Calculated properties

[r2SCAN meta-GGA] CaCu3Al2 intermetallic (space group Cmmm, orthorhombic): elastic constant (C11) = 169 GPa, elastic constant (C12) = 54.2 GPa, elastic constant (C13) = 51.7 GPa, elastic constant (C22) = 139 GPa, elastic constant (C23) = 70.9 GPa, elastic constant (C33) = 193 GPa
[r2SCAN meta-GGA] rutile SnO2 (space group P42/mnm, tetragonal), migration of the manganese interstitial, q = +2, unpaired electrons: 5: migration barrier (along [0 0 1]) = 0.19 eV, upper bound on the migration barrier (in all three dimensions) = 1.74 eV
[r2SCAN meta-GGA] K3Co(CN)6 (space group P21/c, monoclinic): electron mass (at 18° from the normal to the ab plane) = 24 m_e, electron mass (at 18° from a) = 38 m_e, electron mass (along b) = 41 m_e
[r2SCAN meta-GGA] gold zirconium chloride Au2ZrCl6 (space group P-3m1, trigonal) (remark: doubtful): mean electron mass = 0.43 electron masses
[r2SCAN meta-GGA] Mg6Pt8ZnCd intermetallic (space group Cmmm, orthorhombic): mean distance from Cd to its 12 nearest neighbours = 2.844 Å
[r2SCAN meta-GGA] Li8PoO6 (space group R-3, rhombohedral): field gradient Vzz (Po) = -0.86 ×10²¹ V/m², field gradient's asymmetry (Po) = 0.00, field gradient Vzz (O) = 3.31 ×10²¹ V/m², field gradient's asymmetry (O) = 0.23, quadrupole coupling size (O) = 2.05 MHz, highest NQR line (O) = 0.609 MHz
[r2SCAN meta-GGA] Zn3Fe2SiS8 (space group P21, monoclinic): shear modulus = 25 GPa, Young's modulus = 64 GPa
[r2SCAN meta-GGA] Rb2Bi2Ga2O7 (space group P-3m1): energy of formation = -1.73 eV per atom
[r²SCAN+U] bismuth magnesium chromium oxide Bi2MgCrO6 (space group P-1, triclinic): states at the Fermi level = 0.069 per eV per atom
[r2SCAN meta-GGA] weberite-type Na2MgInF7: energy above hull = 0.0 meV/atom, cohesive energy = 4.31 eV/atom, density = 3.80 g/cm³
[r2SCAN meta-GGA] molybdenum arsenide Mo5As4 (space group I4/m, tetragonal): electron phonon coupling lambda = 0.43, three lowest branches share of lambda = 24 %, superconducting temperature = 0.59 K, superconducting temperature anisotropic = 0.99 K, superconducting temperature by McMillan's formula = 0.67 K, superconducting temperature by Allen and Dynes formula = 0.68 K
[MACE-MPA-0 (machine-learned potential)] ordered InAs0.75Sb0.25 (space group I-42m, tetragonal), tin at the arsenic position (Sn_As) (site 2 of 2), site fraction 1/12: substitution energy = 0.69 eV
[revTPSS] CeLaCd3Pb3 (space group P-4m2) (remark: doubtful: it includes the strain energy of another functional's geometry): energy of formation = -0.35 eV per atom
[r2SCAN meta-GGA] HgGeBi2 (space group I-42d, tetragonal), -0.8% strain applied along the [110] axis: volume = 35.0 Å³ per atom
[PBEsol+DMFT] iron boride FeB (space group Cmcm, orthorhombic): largest lasting moment of a d shell in the paramagnet = 0.791 μB, largest instantaneous moment of a d shell = 1.838 μB
[r2SCAN meta-GGA] cerium yttrium sulfide CeYS3 (space group Pnma, orthorhombic): field gradient Vzz (Y) = -2.86 ×10²¹ V/m², field gradient's asymmetry (Y) = 1
[r²SCAN+U] orthorhombic perovskite LaCrO3, (121) surface, terminated by 4 O over O, from the bulk band edges: surface electron affinity = 2.56 eV
[r2SCAN meta-GGA] V4AuC2S (space group P-6m2, hexagonal): reflectance (450 nm) = 54 %, reflectance (550 nm) = 57 %, reflectance (633 nm) = 59 %, reflectance (650 nm) = 58 %
[r2SCAN meta-GGA] α-ZnP2O6: nearest neighbours (P–O) = 1.48 Å, nearest neighbours (Zn–O) = 2.01 Å
[GFN1-xTB (tight binding)] GeSi7 (space group Pmm2), +3% uniaxial strain along [001], other dimensions held: computed band gap = 0.29 eV
[r2SCAN meta-GGA] Ag5Cl5F2 (space group C2/m, monoclinic): elastic constant (C44) = 6.7 GPa, elastic constant (C55) = 6.9 GPa, elastic constant (C66) = 14.4 GPa, elastic constant (C15) = 10.3 GPa, elastic constant (C25) = 10.1 GPa, elastic constant (C35) = 6.0 GPa
[GGA-PBEsol] ruthenium iridium oxide RuIrO4 (space group Cmmm, orthorhombic): density of states within about 0.2 eV of the Fermi level = 0.464 states/eV per atom
[r2SCAN meta-GGA] CaAl2Si6O16 (space group P1, triclinic): elastic constant (C11) = 60.9 GPa, elastic constant (C12) = 4.6 GPa, elastic constant (C13) = 0.2 GPa, elastic constant (C22) = 63.4 GPa, elastic constant (C23) = 9.9 GPa, elastic constant (C33) = 97.1 GPa
[r²SCAN+U] mullite-type YbMn2O5: energy above hull = 0.0 meV/atom, density = 7.03 g/cm³, formation energy with spin-orbit coupling = -2.530 eV/atom [observed: density = 6.94 g/cm³ (X-ray)]